{"compound": "KNa2CuO2", "space_group": "I4/mmm", "method": "r2SCAN", "unit cell volume (12 atoms) [Å³]": 194.3}
{"compound": "Nd3Cu2GeTaTe4S3O28", "space_group": "P1", "method": "r²SCAN+U", "unit cell volume (Z = 1) [Å³]": 575.8}
{"compound": "ZrWS4", "space_group": "Cm", "method": "rVV10", "unit cell volume [Å³]": 244.6, "number of formula units Z": 2, "volume per atom [Å³]": 20.39}
{"compound": "Y-Cu-Zn compound YCuZn11", "space_group": "C2/m", "method": "r2SCAN", "unit cell volume [Å³]": 386.4, "number of atoms in the cell": 26}
{"compound": "tin molybdenum selenide SnMoSe4", "space_group": "P-6m2", "method": "r²SCAN+rVV10", "unit cell volume [Å³]": 138.9, "number of atoms in the cell": 6}
{"compound": "La-Lu-Sc-Au compound LaLuScAu3", "space_group": "I4/mmm", "method": "HISS", "unit cell volume (Z = 4) [Å³]": 543.0, "volume per atom [Å³]": 22.62}
{"compound": "lithium lanthanum titanium oxide LiLaTi2O6", "space_group": "Pmm2", "method": "LDA", "unit cell volume (10 atoms) [Å³]": 113.7}
{"compound": "hexagonal Mn5Si3", "space_group": "P6_3/mcm", "method": "HSE06+D3", "unit cell volume (Z = 2) [Å³]": 204.3, "volume per atom [Å³]": 12.77}
{"compound": "Cs2AgSiBr5Cl", "space_group": "I4mm", "method": "LDA", "unit cell volume (Z = 2) [Å³]": 568.5, "volume per atom [Å³]": 28.42}
{"compound": "Ni4Zn5", "space_group": "I4/mmm", "method": "PBEsol", "unit cell volume (18 atoms) [Å³]": 213.0}
{"compound": "trigonal Tl2MoO4", "method": "r²SCAN+rVV10", "unit cell volume [Å³]": 266.0, "number of formula units Z": 2}
{"compound": "Si2I3Br2", "space_group": "P-1", "method": "r²SCAN+D4", "unit cell volume (Z = 2) [Å³]": 543.6, "volume per atom [Å³]": 38.83}